Calculated properties

Task: estimate the mBEEF result for Co2Ga2Sn (P-3m1) (remark: doubtful: it includes the strain energy of another functional's geometry).
Answer: ΔE_f -0.16 eV/atom

Q: What does r²SCAN+D3(BJ) give for a 2D sheet of In2SeS (bilayer, 180° twist, S on top of Se) (remark: doubtful)?
A: The valence band maximum below the vacuum level is 6.04 eV.

Q: What does HSE06+SOC give for electrons as charge carriers in zeta-vanadium pentoxide?
A: The Seebeck coefficient at 900 K and a carrier concentration of 1e+18 cm⁻³ is -709 μV K⁻¹, the Seebeck coefficient at 900 K and a carrier concentration of 1e+19 cm⁻³ is -510 μV K⁻¹, the Seebeck coefficient at 900 K and a carrier concentration of 1e+20 cm⁻³ is -311 μV K⁻¹ and the Seebeck coefficient at 900 K and a carrier concentration of 1e+21 cm⁻³ is -110 μV K⁻¹.

Q: What does r²SCAN shifted to the HSE06 gap give for TiNb2O7 (titanium niobium oxide) (Cm)?
A: The lowest photon energy with direct absorption coefficient α_dir ≥ 1 μm⁻¹ is 3.98 eV, the theoretical absorption onset energy minus bandgap is 0.45 eV, the lowest photon energy with direct absorption coefficient α_dir ≥ 10 μm⁻¹ is 4.56 eV, the direct absorption coefficient at 589 nm is 0.00 per μm and the ideal solar conversion efficiency of a 0.5 micron thick PV cell without phonon-assisted absorption is 0.1 %.

Task: estimate the r2SCAN result for Sc2Pt9In (P4/mmm).
Answer: scandium electric field gradient (V_zz) -0.10 ×10²¹ V/m², asymmetry parameter η of the Sc EFG tensor 0.00, modulus of the scandium nuclear quadrupole coupling e²Qq/h 0.558 MHz, max. NQR freq. (Sc) 0.120 MHz, indium electric field gradient (V_zz) 1.57 ×10²¹ V/m² and asymmetry parameter η of the In EFG tensor 0.00

Task: estimate the PBEsol result for ZrAgSn (F-43m).
Answer: mean atomic volume 22.2 Å3/atom

Task: estimate the r2SCAN result for CuP2O6 (copper metaphosphate) (C2/c).
Answer: distance to the convex hull 31 meV atom⁻¹, atomisation energy per atom 5.02 eV/atom and crystallographic density D_x 2.84 g/cc

Q: What does r²SCAN+D3(BJ) give for MoSbBi (I4/mmm) (at 1 gigapascals)?
A: The lowest optical phonon frequency at Γ (imaginary shown as negative) is 15.30 cm^-1.

Task: estimate the r²SCAN+rVV10 shifted to the HSE06 gap result for PbS3 (P21/m).
Answer: theoretical absorption onset energy minus bandgap 0.10 eV, lowest photon energy with direct absorption coefficient α_dir ≥ 10 μm⁻¹ 1.48 eV, direct absorption coefficient at 589 nm 29 per μm and ideal solar conversion efficiency of a 0.5 micron thick PV cell without phonon-assisted absorption 17.9 %

Q: What does r2SCAN give for Zr5MnRu4 (P4/mmm)?
A: The average net Bader charge per Zr atom is 1.43 e, the average net Bader charge per Mn atom is -0.82 e and the average net Bader charge per Ru atom is -1.58 e.

Task: estimate the HSE06 result for Cs2ZrI6 (cesium zirconium iodide) (Fm-3m).
Answer: theoretical band gap 2.61 eV

Q: What does EAM (force field) give for Mo3Ni (Cmmm) (remark: doubtful: it relaxed to a cell whose proportions differ from the given one's by over 8%)?
A: The lowest optical phonon frequency at Γ (imaginary shown as negative) is 83.08 cm^-1.